Compound	Space group	Case	experiment	Functional	Result
Ti4MnSb2	I4/mcm	-	-	DFT-r2SCAN	bulk modulus B_0 84 GPa
Sc5Ni2Ge	I4/mcm	-	-	DFT-r2SCAN	bare intraband plasma frequency ħω_p 2.15 eV; minimum unscreened plasma energy over polarizations 2.00 eV; lowest plasmon energy ħω_pl 14.08 eV; plasmonic figure of merit −ε′/ε″ at 633 nm 0.14; solar absorptance α_s (opaque) 44 %; daylight transmission at 10 nm thickness 31 %
Al (111) (Fm-3m) deposited on Ti3Al (0001) (P63/mmc), coincidence cell 2	-	-	-	r²SCAN+rVV10	interface separation energy 3.26 J m-2; shortest interatomic distance across the interface 2.55 Å; contact potential difference Φ(film) − Φ(substrate) -0.322 eV
Heusler Rh2MnSn	Fm-3m	-	saturation moment per atom = 0.775 μB (L21, spontaneous magnetisation at 4.2 or 5 K)	DFT-r2SCAN	net magnetization 0.96 T; abs((N_↑ − N_↓)/(N_↑ + N_↓)) at E_F 64 %; lowest energy among non-FM spin configurations, referenced to FM 60 meV per magnetic atom
La2CuZnSi2	P-6m2, hexagonal	-	-	DFT-r2SCAN	DOS at the Fermi level 0.73 per eV per atom
La2Ni2In	Pbam	-	-	DFT-r2SCAN	bulk modulus B_0 66 GPa
Au2NiGa	P4/mmm, tetragonal	lattice parameters set to Ir2NiGa values	-	DFT-PBEsol	min. optical phonon freq. at Γ (imag. as negative) -49.54 1/cm
SrAcAgTe3	P21/m, monoclinic	-	-	r²SCAN+rVV10	mean energy of the filled tellurium 5s states measured from the valence band edge -10.39 eV; number of electrons in occupied 5p states per Te atom 4.8; mean energy of the filled tellurium 5p states measured from the valence band edge -1.91 eV
Ge(SeO3)2	P21/c, monoclinic	Cl(O) center, crystallographic site 4e, x/a = 0.29, y/b = 0.71, z/c = 0.59	-	r²SCAN with HSE06 band edges	zero-phonon line (ZPL) for electron capture at q = +1 3.02 eV; relaxation energy for electron capture in charge state +1 1.61 eV; mean energy of the phonons coupled to electron capture by a center of charge +1 49 meV; Huang–Rhys factor S (lower bound, electron capture, q = +1) 32.9; classical NMP barrier (e⁻ capture, initial charge state +1) 0.31 eV; emission peak energy for radiative electron capture in charge state +1 1.41 eV
BaAl2Se2S2	Cccm, orthorhombic	absolute temperature 300 K	-	r²SCAN+rVV10	v_median of heat carriers along the axis of largest κ 1.6 km s⁻¹; τ_median of heat carriers along the axis of largest κ 8.5 ps
Cu2AsSe4	P-42m, tetragonal	-	-	DFT-r2SCAN	mean energy of the filled selenium 4p states measured from the Fermi level -3.09 eV
IrPtGe2	Pmc21, orthorhombic	-	-	DFT-r2SCAN	real part of the dielectric function at 633 nm 12; imaginary part of the dielectric function at 633 nm 18
C12H8N6	P21/c	-	-	r²SCAN+rVV10	distance to the convex hull 327 meV per atom; cohesive energy per atom 5.22 eV/atom; D_calc 1.62 g/cc
Ti5Pd3	P4/mmm	neutral Pd vacancy (site 2 of 2), 32-atom cell, Ti-rich	-	DFT-PBEsol	E_f 1.34 eV
UCr2Al20(100) surface	Fd-3m, cubic	outermost layer half a layer of Al, subsurface Al	-	DFT-r2SCAN	vacuum work function 4.38 eV
Cs2Te (dicesium telluride)	Fm-3m, cubic	-	-	DFT-HSE06	K_HSE06 11 GPa; G_HSE06 4 GPa; HSE06 Young's modulus 11 GPa